Computed values

Ba2MgCdGe2 (Pmc21) by DFT (PBE) → volume of the conventional unit cell 345.7 Å³, number of formula units Z 2